At the r²SCAN level, lanthanum vanadium oxide (LaVO4) (#180) shows a volume of the conventional unit cell of 321.7 Å³ and a number of atoms in the cell of 18.